Calculated properties

We ran r2SCAN on NaLiTa4Te3 (Cmcm, #63) and found that its unit-cell volume (36 atoms) is 839.9 Å³. We ran PBEsol on K2NaAsBr2Cl4 (I4/mmm, #139) and found that its unit-cell volume is 575.5 Å³ and its number of formula units Z is 2. When MgCd2SSe2 (Immm, #71) is calculated with r2SCAN, the unit-cell volume is 256.2 Å³, the number of atoms in the cell is 12 and the volume per atom is 21.35 Å³. We ran PET-OMAD-S (machine-learned potential) on Cd4SeTe3 (C2/m, #12) and found that its unit-cell volume (16 atoms) is 413.8 Å³ and its volume per atom is 25.86 Å³. When SrZnSb2 (Pnma, #62) is calculated with PBE, the unit-cell volume (16 atoms) is 455.7 Å³ and the volume per atom is 28.48 Å³. We ran r2SCAN+rVV10 on PAt3O4 (R3) and found that its unit-cell volume (hexagonal axes, Z = 3) is 859.2 Å³. We ran r2SCAN+rVV10 on MgSn2Bi2 (Cmc21, #36) and found that its unit-cell volume (Z = 4) is 589.0 Å³. We ran r2SCAN on RbO3Cl (P21/m) and found that its unit-cell volume is 189.6 Å³ and its number of formula units Z is 2. When Ti2MoNi (Fm-3m) is calculated with EAM (force field), the unit-cell volume is 250.3 Å³ and the number of formula units Z is 4. We ran PBEsol on PtCo5Al6 (Cmmm, #65) and found that its unit-cell volume is 283.3 Å³ and its number of atoms in the cell is 24. When Pd3Cu (Pmmm, #47) is calculated with r2SCAN, the unit-cell volume is 56.69 Å³ and the number of formula units Z is 1. When RbLiSe (P4/nmm, #129) is calculated with HSE06, the unit-cell volume is 159.7 Å³, the number of atoms in the cell is 6 and the volume per atom is 26.61 Å³.